We ran r²SCAN on hexagonal Zr$_3$Ni$_2$RhZn$_3$ [P-62m] and found that its unscreened Drude plasma energy is 3.40 eV, its lowest unscreened intraband plasma energy over electric-field directions is 3.22 eV, its lowest plasmon energy ħω_pl is 14.69 eV, its solar absorptance α$_s$ (opaque) is 43 %, its fraction of daylight transmitted by a 10-nm-thick film is 18 % and its hyperbolic bandwidth is 0.00 eV. When tetragonal LaCoZnGa$_2$ [P4/mmm] is calculated with r²SCAN, the unscreened Drude plasma energy is 1.53 eV, the lowest unscreened intraband plasma energy over electric-field directions is 1.16 eV, the lowest plasmon energy ħω_pl is 13.42 eV, the solar absorptance α$_s$ (opaque) is 48 %, the fraction of daylight transmitted by a 10-nm-thick film is 24 % and the hyperbolic bandwidth is 0.00 eV.